cubic BeTe [F-43m, cubic] (carriers: electrons) was studied in PBEsol, with HSE06's band energies, where its electron mobility from full matrix elements, along the best axis equals 430 cm²/(V s), its weighted electron mobility, the mobility times the density-of-states mass to the power 3/2 equals 410 cm²/(V s), its momentum relaxation time of electrons equals 89 fs, its size of the Seebeck coefficient with 10¹⁸ electrons per cm³, by that model equals 430 μV/K, its acoustic phonons' share of the electrons' resistance, to the nearest 5% equals 35 % and its electrons' density-of-states mass on HSE06's bands equals 0.98 mₑ.

3R-AgAlO2 (carriers: electrons) was studied in PBEsol, with HSE06's band energies, where its electron mobility from full matrix elements, along the best axis equals 230 cm²/(V s), its electron mobility in the basal plane, where the crystal is tetragonal, trigonal or hexagonal equals 76 cm²/(V s), its electron mobility along c equals 230 cm²/(V s), its weighted electron mobility, the mobility times the density-of-states mass to the power 3/2 equals 68 cm²/(V s), its momentum relaxation time of electrons equals 39 fs and its size of the Seebeck coefficient with 10¹⁸ electrons per cm³, by that model equals 400 μV/K.